Simulation summary

Crystal, Symmetry, Theory, Remark, Total spin moment [μB per formula unit]
SrFeP2O7, P21/c, r2SCAN+U, -, 0.00
Co3Al4, "R3m, No. 160", DFT (PBEsol), another spin order may be lower, 2.96